First-principles data

We ran r2SCAN+rVV10+SOC on the (10-10) surface of Pb2CdSe3 (space group P-3m1) (14.6 Å film) (remark: doubtful: it includes the strain energy of another functional's geometry) and found that its surface energy is 0.52 J/m2. When the (100) surface of Sr7CaCr8O32 (space group P1) (no spin) is calculated with r2SCAN, the surface energy is 0.38 J/m2. When a luzonite-type Ga<sub>3</sub>AlAs<sub>4</sub>(331) slab is calculated with r2SCAN (remark: may be polar), the surface energy is 0.96 J/m2. We ran r2SCAN on a RhSnS(010) slab (space group P2<sub>1</sub>/c, no. 14) (terminated by SnS over Rh) and found that its surface energy is 1.11 J/m2. When a (001)-oriented surface of warwickite-type MgGaO(BO<sub>3</sub>) (terminated by half a plane of O over Ga) is calculated with r2SCAN, the surface energy is 1.14 J/m2. When a NaErO<sub>2</sub>(10-17) slab (space group R-3m, no. 166) is calculated with r2SCAN, the surface energy is 0.96 J/m2. We ran r2SCAN on a PbLa<sub>2</sub>ZrO<sub>7</sub>(011) slab (space group Imma, no. 74) (remark: may be polar) and found that its surface energy is 1.09 J/m2. We ran r2SCAN+rVV10 on the (001) facet of monoclinic SnHgAg2Te2Se2 (space group C2) and found that its surface energy is 0.36 J/m2. When a MgRh<sub>6</sub>P<sub>4</sub>(11-22) slab (space group P-6m2, no. 187) is calculated with r2SCAN, the surface energy is 1.45 J/m2. We ran PBEsol on a Pt<sub>2</sub>NiCu<sub>5</sub>(11-20) slab (space group R3m, no. 160) (3.9 Å slab) and found that its surface energy is 2.12 J/m2. When the (210) surface of TiIrSi (space group Pnma) (ending in Si over Ti) is calculated with r2SCAN, the surface energy is 2.23 J/m2. When a TiIrPt(11-20) slab (space group P6<sub>3</sub>/mmc, no. 194) (8.7 Å slab) is calculated with r2SCAN, the surface energy is 2.02 J/m2.